{"compound": "La4Ni3PtZn2", "space_group": "No. 8", "method": "PET-OMat-S (machine-learned potential)", "unit cell volume [Å³]": 426.3, "number of atoms in the cell": 20, "volume per atom [Å³]": 21.32}
{"compound": "MoNb2Se8W", "space_group": "No. 6", "method": "GFN1-xTB (tight binding)", "remark": "doubtful: it relaxed to a cell whose proportions differ from the given one's by over 8%", "unit cell volume [Å³]": 219.9, "number of formula units Z": 1}
{"compound": "LiLuS2", "space_group": "No. 166", "method": "GGA-PBEsol", "unit cell volume (hexagonal axes, 12 atoms) [Å³]": 224.4}
{"compound": "defect chalcopyrite CdIn2Te4", "method": "PET-OMat-S+D3(BJ) (machine-learned potential)", "unit cell volume (Z = 2) [Å³]": 486.9, "volume per atom [Å³]": 34.78}
{"compound": "C4Hf2NbW", "space_group": "No. 12", "method": "GGA-PBEsol", "unit cell volume (Z = 2) [Å³]": 180.9}
{"compound": "CuLiPaTe3", "space_group": "No. 63", "method": "r2SCAN+rVV10", "unit cell volume [Å³]": 669.1, "number of atoms in the cell": 24}
{"compound": "AsS3ScSe", "space_group": "No. 1", "method": "SevenNet-l3i5 (machine-learned potential)", "unit cell volume (6 atoms) [Å³]": 151.9, "volume per atom [Å³]": 25.32}
{"compound": "Rh2ScSi2", "space_group": "No. 69", "method": "PET-OMat-S (machine-learned potential)", "unit cell volume [Å³]": 313.3, "number of atoms in the cell": 20}
{"compound": "In3Se8Y3Zr", "space_group": "No. 166", "method": "r2SCAN+rVV10", "unit cell volume (hexagonal axes, 45 atoms) [Å³]": 1294}
{"compound": "BeMgS2", "space_group": "No. 122", "method": "r2SCAN meta-GGA", "unit cell volume (Z = 4) [Å³]": 290.4, "volume per atom [Å³]": 18.15}
{"compound": "pyrite-type O2Ti", "space_group": "No. 205", "method": "PET-OMat-S (machine-learned potential)", "unit cell volume [Å³]": 117.6, "number of formula units Z": 4}
{"compound": "Ni5Pu", "space_group": "No. 191", "method": "DFT-LDA", "unit cell volume [Å³]": 75.13, "number of formula units Z": 1}
{"compound": "MoN2Ru", "space_group": "No. 164", "method": "GGA-PBEsol", "unit cell volume [Å³]": 38.71, "number of atoms in the cell": 4, "volume per atom [Å³]": 9.678}
{"compound": "ZrIr2Pt", "space_group": "P4/mmm", "method": "BEEF-vdW", "unit cell volume (4 atoms) [Å³]": 64.37}
{"compound": "SSb2Se2", "space_group": "No. 166", "method": "r2SCAN+D4", "unit cell volume (hexagonal axes) [Å³]": 395.4, "number of atoms in the cell": 15, "volume per atom [Å³]": 26.36}
{"compound": "CuHfInS3", "space_group": "No. 11", "method": "r2SCAN meta-GGA", "unit cell volume [Å³]": 262.1, "number of formula units Z": 2}
{"compound": "As2BaLi2", "space_group": "No. 139", "method": "r2SCAN+rVV10", "unit cell volume [Å³]": 217.3, "number of atoms in the cell": 10}
{"compound": "Lu2Se3", "space_group": "No. 167", "method": "r2SCAN meta-GGA", "unit cell volume (hexagonal axes, 30 atoms) [Å³]": 810.9}
{"compound": "Ba3GeO5", "space_group": "I4/mcm", "method": "PET-OMat-S (machine-learned potential)", "unit cell volume (36 atoms) [Å³]": 649.7}
{"compound": "Ag2As3Au2O8P", "space_group": "No. 6", "method": "rev-vdW-DF2", "unit cell volume [Å³]": 245.5, "number of atoms in the cell": 16}
{"compound": "Fe6Pt5Ni", "space_group": "Immm", "method": "EAM (force field)", "unit cell volume (Z = 2) [Å³]": 299.7, "volume per atom [Å³]": 12.49}
{"compound": "Co2O8Sr3", "space_group": "No. 166", "method": "r2SCAN+U", "unit cell volume (hexagonal axes) [Å³]": 526.1, "number of atoms in the cell": 39}
{"compound": "ordered Hf0.125Zr0.875N", "space_group": "No. 12", "method": "r2SCAN meta-GGA", "unit cell volume [Å³]": 384.0, "number of atoms in the cell": 32, "volume per atom [Å³]": 12.00}
{"compound": "LaAg4Si2", "space_group": "P2/m", "method": "PET-OMAD-S (machine-learned potential)", "unit cell volume [Å³]": 128.6, "number of formula units Z": 1, "volume per atom [Å³]": 18.37}
{"compound": "O21Sc16", "space_group": "No. 2", "method": "r2SCAN meta-GGA", "unit cell volume (74 atoms) [Å³]": 952.4}
{"compound": "Mn2RhAuSb2", "space_group": "P-4m2", "method": "MACE-MPA-0 (machine-learned potential)", "unit cell volume (Z = 1) [Å³]": 123.7}
{"compound": "BiIrSe", "space_group": "P213", "method": "r2SCAN meta-GGA", "unit cell volume (12 atoms) [Å³]": 255.4}
{"compound": "BeNaP", "space_group": "No. 129", "method": "r2SCAN+rVV10", "unit cell volume [Å³]": 93.42, "number of atoms in the cell": 6, "volume per atom [Å³]": 15.57}
{"compound": "D022 Al3Zr", "method": "GGA-PBE", "unit cell volume [Å³]": 141.3, "number of formula units Z": 2}
{"compound": "In2AlGaS4", "space_group": "I-42m", "method": "HSE06 hybrid DFT", "unit cell volume [Å³]": 368.3, "number of atoms in the cell": 16}
{"compound": "LuScSi", "space_group": "No. 139", "method": "GGA-PBEsol", "unit cell volume (12 atoms) [Å³]": 252.5}
{"compound": "K2O3Pb", "space_group": "No. 36", "method": "GGA-PBEsol", "unit cell volume (Z = 4) [Å³]": 441.8}